DFT results

With MACE-MPA-0 (machine-learned potential), we obtain for CeNi4Si [Cmmm] a unit cell volume of 165.5 Å³, a number of atoms in the cell of 12 and a volume per atom of 13.79 Å³. Calculations on NaTh2S3 [P-3m1] with DFT-r2SCAN yield a unit cell volume of 285.0 Å³ and a number of formula units Z of 2.